First-principles data

CsMo$_2$O$_8$Y in P-3m1, trigonal by r2SCAN meta-GGA => unit-cell volume (Z = 1) 256.1 Å³, volume per atom 21.34 Å³
Ag$_2$S$_2$SeSn in Cmc2$_1$, orthorhombic by DFT (PBEsol) => conventional cell volume (24 atoms) 591.4 Å³
Bi$_3$GaO$_6$ in Cmc2$_1$, orthorhombic by r2SCAN meta-GGA => conventional cell volume 615.2 Å³, number of formula units Z 4
Hg$_4$Po$_2$SSe in I-4, tetragonal by PET-MAD-S 1.6+D3(BJ) (machine-learned potential) => unit cell volume 515.4 Å³, number of atoms in the cell 16, volume per atom 32.21 Å³
Sr2PtHfO6 in I4/m by r2SCAN meta-GGA => unit-cell volume 259.0 Å³, number of formula units Z 2
NiRh$_3$Ta$_2$ in C2, monoclinic by MACE-MPA-0 (machine-learned potential) => cell volume (12 atoms) 179.3 Å³, volume per atom 14.94 Å³
antifluorite Li$_2$S in Fm-3m, cubic by DFT (PBE) => volume of the conventional unit cell (12 atoms) 185.3 Å³, volume per atom 15.44 Å³
Cu$_3$Ga$_4$InLa$_2$ in P-4m2, tetragonal by r2SCAN meta-GGA => volume of the conventional unit cell (Z = 1) 194.1 Å³, volume per atom 19.41 Å³
Na2CuTaSe4 in P-42m by r2SCAN meta-GGA => volume of the unit cell 289.0 Å³, number of formula units Z 1
As$_2$O$_4$Pb in P2$_1$/c, monoclinic by r2SCAN meta-GGA => unit cell volume (28 atoms) 488.3 Å³
NbTa$_{10}$ in C2/m, monoclinic by DFT (PBEsol) => unit cell volume (Z = 2) 388.3 Å³
MgO$_3$Zn$_2$ in C2/m, monoclinic by rigid-ion Morse (force field) => unit cell volume (24 atoms) 221.0 Å³
Ba4Bi2S in I4/mmm by HSE06 hybrid DFT => conventional cell volume (Z = 2) 625.6 Å³
SnGe2SiSe8 in P-4 by DFT (PBEsol) => volume of the conventional unit cell 329.8 Å³, number of atoms in the cell 12
BaY in Cmmm by MACE-MPA-0 (machine-learned potential) => cell volume 173.8 Å³, number of atoms in the cell 4
Bi2S3 in P21/m by HSE06 hybrid DFT (remark: doubtful: it relaxed to a cell whose proportions differ from the given one's by over 8%) => unit-cell volume (Z = 2) 296.7 Å³
C11H8IN3O2 in P-1 by r2SCAN+rVV10 => unit cell volume 563.0 Å³, number of formula units Z 2
Hg$_2$SeTe$_2$Zn in Imm2, orthorhombic by PET-OMat-S (machine-learned potential) => unit cell volume (12 atoms) 386.5 Å³
Au$_4$La$_3$Pr$_2$ in P6$_3$/mcm, hexagonal by r2SCAN meta-GGA => cell volume (Z = 2) 516.4 Å³
As$_2$Ga$_6$InSb$_5$ in R3m, rhombohedral by MACE-MPA-0 (machine-learned potential) => unit cell volume (hexagonal axes, Z = 3) 1216 Å³
NOZr$_4$ in I4$_1$md, tetragonal by DFT (PBEsol) => unit-cell volume 375.8 Å³, number of atoms in the cell 24
Pt$_3$S$_6$Se$_4$Ta$_2$ in P3m1, trigonal by rev-vdW-DF2 => conventional cell volume (15 atoms) 302.7 Å³
CdMgTe$_4$Zn$_2$ in Cm, monoclinic by r2SCAN+rVV10 => volume of the conventional unit cell 499.0 Å³, number of atoms in the cell 16
In$_2$N$_5$Sc$_3$ in C2/m, monoclinic by PET-MAD-S 1.6 (machine-learned potential) => unit cell volume 236.4 Å³, number of formula units Z 2, volume per atom 11.82 Å³